SrNiPdIn5 (space group Imm2) | DFT (r2SCAN) | unit cell volume (Z = 2) 366.1 Å³ | volume per atom 22.88 Å³
HfZr2AlN (space group Cmcm) | DFT (r2SCAN) | unit cell volume (20 atoms) 344.4 Å³ | volume per atom 17.22 Å³
ZrOsIrAl (space group F-43m) | PET-OMAD-S (machine-learned potential) | unit cell volume 246.7 Å³ | number of atoms in the cell 16 | volume per atom 15.42 Å³
Mo5Ni2 (space group C2/m) | DFT (r2SCAN) | unit cell volume (Z = 2) 200.3 Å³
Ti5Mo4Al (space group P4/mmm) | DFT-PBEsol | unit cell volume 154.6 Å³ | number of atoms in the cell 10
ZrMo2ReS8 (space group P3m1) | PBE+D3(BJ) | unit cell volume 219.0 Å³ | number of atoms in the cell 12
BeCdZnSe3 (space group Imm2) | hybrid DFT (HSE06) | unit cell volume 272.2 Å³ | number of atoms in the cell 12
Sr2AuBiO6 (space group C2/m) | DFT (r2SCAN) | unit cell volume (20 atoms) 302.6 Å³ | volume per atom 15.13 Å³
ZrTa2W3 (space group P2/m) | r²SCAN+SOC | unit cell volume (6 atoms) 104.0 Å³ | volume per atom 17.34 Å³
Ti5AlMo3Ni3 (space group Cmm2) | DFT-PBEsol | unit cell volume 338.6 Å³ | number of atoms in the cell 24
tetragonal Mo5Si3 | revTPSS | unit cell volume (Z = 4) 450.9 Å³ | volume per atom 14.09 Å³
KBa2CuO4 (space group I4/mmm) | DFT (r2SCAN) | unit cell volume (Z = 2) 269.9 Å³
cubic GaSb | DFT-PBE | unit cell volume (Z = 4) 240.4 Å³ | volume per atom 30.05 Å³
KAu2PSe4 (space group I222) | hybrid DFT (HSE06) | unit cell volume (Z = 2) 474.8 Å³
rutile SnO2 | RPBE | unit cell volume 77.15 Å³ | number of atoms in the cell 6
Cd5Ga3 (space group Pmmm) | DFT-PBE | unit cell volume 173.6 Å³ | number of formula units Z 1
NbPtTe4 (space group C2/m) | vdW-DF2 (remark: doubtful: it relaxed to a cell whose proportions differ from the given one's by over 8%) | unit cell volume 387.7 Å³ | number of atoms in the cell 12
GdOs2Si2B (space group P4/mmm) | DFT-PBE | unit cell volume 91.38 Å³ | number of atoms in the cell 6
Co3O4 (space group I222) | r²SCAN+U | unit cell volume 180.9 Å³ | number of formula units Z 2
KZnP (space group P-6m2) | PET-MAD-S 1.6 (machine-learned potential) | unit cell volume 72.19 Å³ | number of formula units Z 1
NbCrIr6 (space group P4/mmm) | DFT-PBEsol | unit cell volume (8 atoms) 112.8 Å³ | volume per atom 14.10 Å³
KMnInF6 (space group P-31c) | r²SCAN+U | unit cell volume (18 atoms) 306.4 Å³
TiPdGe (space group F-43m) | SevenNet-0+D3(BJ) (machine-learned potential) | unit cell volume 204.0 Å³ | number of atoms in the cell 12
InGaTe5 (space group Cmc21) | r²SCAN+D3(BJ) | unit cell volume 953.9 Å³ | number of formula units Z 4